{"compound": "Cr2TmSi2", "space_group": "I4/mmm", "method": "r²SCAN", "distance to the convex hull [meV per atom]": 0.0, "electronic density of states at the Fermi level N(EF) [per eV per atom]": 0.43, "bare Sommerfeld coefficient [mJ/(mol K²)]": 5.05, "density ρ [g/cm³]": 6.63, "total mag. moment w/o 4f contribution [μB per formula unit]": 0.00}